{"compound": "HfTi₇N₈", "space_group": "Fm3̄m, #225", "method": "r2SCAN", "ratio of absorption cross-section to particle volume for a small sphere suspended in water at wavelengths of 400 to 700 nm [μm²/μm³]": 48, "ratio of absorption cross-section to particle volume for a small sphere suspended in water at wavelengths of 700 to 1350 nm [μm²/μm³]": 1.3}
{"compound": "Mn6CoNi", "space_group": "P4/mmm", "method": "r2SCAN", "ratio of absorption cross-section to particle volume for a small sphere suspended in water at wavelengths of 400 to 700 nm [μm²/μm³]": 11, "ratio of absorption cross-section to particle volume for a small sphere suspended in water at wavelengths of 700 to 1350 nm [μm²/μm³]": 2.6}
{"compound": "Ca₂LaCu₉", "space_group": "R3̄m, #166", "method": "r2SCAN", "ratio of absorption cross-section to particle volume for a small sphere suspended in water at wavelengths of 400 to 700 nm [μm²/μm³]": 26, "ratio of absorption cross-section to particle volume for a small sphere suspended in water at wavelengths of 700 to 1350 nm [μm²/μm³]": 3.8}
{"compound": "rhombohedral Sb", "space_group": "R-3m", "method": "r2SCAN+rVV10", "ratio of absorption cross-section to particle volume for a small sphere suspended in water at wavelengths of 400 to 700 nm [μm²/μm³]": 6.7, "ratio of absorption cross-section to particle volume for a small sphere suspended in water at wavelengths of 700 to 1350 nm [μm²/μm³]": 2.2}
{"compound": "Ba₂PdPt₄Sb₃", "space_group": "P4̄m2, #115", "method": "r2SCAN", "ratio of absorption cross-section to particle volume for a small sphere suspended in water at wavelengths of 400 to 700 nm [μm²/μm³]": 21, "ratio of absorption cross-section to particle volume for a small sphere suspended in water at wavelengths of 700 to 1350 nm [μm²/μm³]": 8.6}
{"compound": "TiNi₄Zn₃", "space_group": "Pmma, #51", "method": "r2SCAN", "ratio of absorption cross-section to particle volume for a small sphere suspended in water at wavelengths of 400 to 700 nm [μm²/μm³]": 13, "ratio of absorption cross-section to particle volume for a small sphere suspended in water at wavelengths of 700 to 1350 nm [μm²/μm³]": 5.1}
{"compound": "L12 UTl₃", "method": "r2SCAN", "ratio of absorption cross-section to particle volume for a small sphere suspended in water at wavelengths of 400 to 700 nm [μm²/μm³]": 18, "ratio of absorption cross-section to particle volume for a small sphere suspended in water at wavelengths of 700 to 1350 nm [μm²/μm³]": 3.1}
{"compound": "NbRh₂Zn", "space_group": "Pmmn, #59", "method": "r2SCAN", "ratio of absorption cross-section to particle volume for a small sphere suspended in water at wavelengths of 400 to 700 nm [μm²/μm³]": 8.8, "ratio of absorption cross-section to particle volume for a small sphere suspended in water at wavelengths of 700 to 1350 nm [μm²/μm³]": 3.7}